Li2SrNpF8 [C2] by r2SCAN -> energy above hull 8 meV/atom, cohesive energy 5.17 eV/atom, density 5.18 g/cm³, formation energy with spin-orbit coupling -3.804 eV/atom
As1 Ca1 Li1 [Pnma, no. 62] by r2SCAN -> electron density of states mass 1.4 m_e, effective density of conduction states at 300 K 4.2e+19 per cm³, distance to the next conduction band 0.00 eV, hole mass 0.44 m_e, hole density of states mass 0.51 m_e, effective density of valence states at 300 K 9.2e+18 per cm³